formula	space group	case	method	remark	result
(011) Cu1 Sc1 Sr1 Te3 surface	Cmcm, #63	-	DFT-r2SCAN	-	surface energy per unit area 0.35 J/m^2
(0001) Mg1 Zn3 surface	R3̄m, #166	outermost layer 3 Zn, subsurface Mg	DFT-r2SCAN	-	WF 4.58 eV
O1 Sn1	Pbcm, #57	negative charge carriers (e⁻)	HSE06 + spin-orbit coupling	-	maximum PF/τ at 300 K 14 ×10¹⁰ W/(m K² s); maximum PF/τ at 600 K 43 ×10¹⁰ W/(m K² s); maximum PF/τ at 900 K 76 ×10¹⁰ W/(m K² s)
NaZnMoF6	P-31c	-	r2SCAN+U	-	θCW -1.8 K
Pd5Sn	R32	on the lattice of Au5Sn	DFT-PBEsol	-	lowest zone-center optical phonon frequency (negative if imaginary) 40.69 cm^-1
Ga1 In2 N4 Sc1	Cmmm, #65	-	GW (G₀W₀@HSE06)	-	theoretical band gap 2.00 eV
Ag5 O4 P1 Te1	P4/nmm, #129	-	DFT-r2SCAN	-	energy above the hull (EAH) 0.0 meV atom⁻¹; cohesive energy 3.83 eV per atom; calculated density 7.02 g/cm3; E_form (SOC) -0.970 eV per atom
Cm₄SiS₃	I4/mmm, #139	-	DFT-r2SCAN	-	ρλ figure of merit along the worst transport axis 27.4 ×10⁻¹⁶ Ω m²
Al1 S1	P6₃/mmc, #194	-	r2SCAN+rVV10	-	electron effective mass for density of states calculations 1.2 m_e; Nc at 300 K 3.4e+19 per cm³; gap to the next-higher conduction band 0.24 eV; effective mass of holes 0.76 m_e; effective hole mass for density of states calculations 3.2 m_e; effective density of states for holes at T = 300 K 1.4e+20 per cm³
Ge4 Se1 Te3	R3m, #160	Ga(Ge) center, site multiplicity 9, Wyckoff letter b, coordinates 0.16, 0.84, 0.33	r2SCAN+rVV10 with HSE06 band edges	-	no. of unpaired e⁻ (charge +1) 0.00; no. of unpaired e⁻ (charge 0) 1; no. of unpaired e⁻ (charge -1) 0.00
Ag1 Al2 Ir2 Mn1 Ti2	P4̄m2, #115	-	DFT-r2SCAN	-	elastic stiffness C11 350 GPa; elastic stiffness C12 112 GPa; elastic stiffness C13 157 GPa; elastic stiffness C33 291 GPa; elastic stiffness C44 125 GPa; elastic stiffness C66 86.2 GPa
amorphous Sn57In22Zn11Ga10 oxide	-	-	r2SCAN+rVV10	a learned potential made the glass	vibrational specific heat (harmonic, T = 500 K) 0.453 kJ/(kg K); vibrational specific heat (harmonic, T = 600 K) 0.468 kJ/(kg K)